DFT results

* V12PdSi3 (space group Pmmm): r²SCAN product of resistivity and electron mean free path along the least favourable axis 19.3 ×10⁻¹⁶ Ω m²
* La2Rh12Si7 (space group P-6, hexagonal): r²SCAN product of resistivity and electron mean free path along the least favourable axis 51.2 ×10⁻¹⁶ Ω m²
* La2CuAu3 (space group Fmmm, orthorhombic): r²SCAN product of resistivity and electron mean free path along the least favourable axis 19.1 ×10⁻¹⁶ Ω m²
* PbY2O2 (space group I4/mmm): r²SCAN product of resistivity and electron mean free path along the least favourable axis 640 ×10⁻¹⁶ Ω m²
* Sc2Pt2Al (space group C2/c): r²SCAN product of resistivity and electron mean free path along the least favourable axis 32.8 ×10⁻¹⁶ Ω m²
* AlTi4N2S (space group P-6m2, hexagonal): r²SCAN product of resistivity and electron mean free path along the least favourable axis 28.3 ×10⁻¹⁶ Ω m²
* Sr5Au2Ge2 (space group Cmce, orthorhombic): r²SCAN product of resistivity and electron mean free path along the least favourable axis 50.9 ×10⁻¹⁶ Ω m²
* AgAu4Zn2 (space group I4/mmm): r²SCAN product of resistivity and electron mean free path along the least favourable axis 14.9 ×10⁻¹⁶ Ω m²
* Mg5IrAu2 (space group Pbam, orthorhombic): r²SCAN product of resistivity and electron mean free path along the least favourable axis 26.7 ×10⁻¹⁶ Ω m²
* Zr2VGe2 (space group P4/mbm, tetragonal): r²SCAN product of resistivity and electron mean free path along the least favourable axis 36.3 ×10⁻¹⁶ Ω m²
* Ag4Au7Ge (space group P-1, triclinic): r²SCAN product of resistivity and electron mean free path along the least favourable axis 15.4 ×10⁻¹⁶ Ω m²
* FePt2 (space group Cmcm): r²SCAN product of resistivity and electron mean free path along the least favourable axis 14.0 ×10⁻¹⁶ Ω m², spin polarization of the current 31 %